{"formula": "CrCoSi", "sg": "Pnma, No. 62", "xc": "r²SCAN", "percentage of the positive CTE contribution offset by negative-Grüneisen modes at room temperature (r2SCAN) [%]": 0.00, "mean linear thermal expansion coefficient at room temperature within the full quasi-harmonic approximation (r2SCAN) [10⁻⁶/K]": 9.2}